formula & space group & case & functional & result \\
\hline
Ni$_5$Ir & No. 189 & +1.5% (0001) biaxial strain & PBEsol+DMFT & maximum PM-phase persistent d-shell moment 0.299 Bohr magnetons; largest instantaneous d-electron local moment 1.062 Bohr magnetons; quasiparticle mass enhancement 1.785 \\
C14H12CdN8S2 & P-1 & (011) surface, ending in S (out of CS) over C (out of CH), N (out of HN), Cd, HN, CH, H, CS and H, from the bulk band edges & HSE06 hybrid DFT & E$_{vac}$ − E$_{VBM}$ 7.18 eV \\